{"compound": "Zn2AuSrSi", "space_group": "I4mm", "method": "DFT (r2SCAN)", "small-sphere absorption in water over the 400–700 nm range [μm²/μm³]": 14, "small-sphere absorption in water over the 700–1350 nm range [μm²/μm³]": 8.3}
{"compound": "Cs2ZnSnTe4", "space_group": "Fddd", "method": "r2SCAN+rVV10", "ΔHf [eV atom⁻¹]": -0.77}
{"compound": "film of LuS(100) on BaSnO3(100)", "method": "r2SCAN+rVV10", "minimum atom–atom distance between film and substrate [Å]": 2.02, "interface dipole potential step ΔV [eV]": -0.681}
{"compound": "cubic indium oxide", "system": "holes", "method": "r2SCAN with spin–orbit coupling", "remark": "The holes are so heavy that they may hop rather than move in bands, which the calculation assumes", "Seebeck coefficient (1e+18 cm⁻³ doping, 900 K) [μV K⁻¹]": 883, "Seebeck coefficient (1e+19 cm⁻³ doping, 900 K) [μV K⁻¹]": 689, "Seebeck coefficient (1e+20 cm⁻³ doping, 900 K) [μV K⁻¹]": 490, "Seebeck coefficient (1e+21 cm⁻³ doping, 900 K) [μV K⁻¹]": 291}
{"compound": "Al2PbSi2O8", "space_group": "P-3", "method": "r2SCAN+rVV10", "remark": "doubtful", "reciprocal of the direction-averaged inverse hole effective mass [m_e]": 3.952}
{"compound": "K2HfF6", "space_group": "Fm-3m", "method": "DFT (r2SCAN)", "average Bader charge of K [e]": 0.92, "average Bader charge of Hf [e]": 2.85, "average Bader charge of F [e]": -0.78}
{"compound": "film of MgTe2(100) on Si2N2O(110)", "method": "r2SCAN+rVV10", "W_sep [J m⁻²]": 1.22, "minimum atom–atom distance between film and substrate [Å]": 2.03, "interface dipole potential step ΔV [eV]": -0.507}
{"compound": "Nb2BN", "space_group": "Cmcm", "method": "DFT (r2SCAN)", "average Bader charge of Nb [e]": 1.39, "average Bader charge of B [e]": -1.02, "average Bader charge of N [e]": -1.75}